{"compound": "monoclinic La8Ag2Sn", "space_group": "No. 12", "method": "r2SCAN meta-GGA", "incompressibility [GPa]": 38}
{"compound": "CsLiFeS2", "space_group": "Cmme", "method": "r2SCAN meta-GGA", "incompressibility [GPa]": 31}